{"formula": "Mo1 S2 Se2 Sn1", "sg": "No. 164", "xc": "r2SCAN+rVV10", "volume of the unit cell [Å³]": 130.9, "number of atoms in the cell": 6}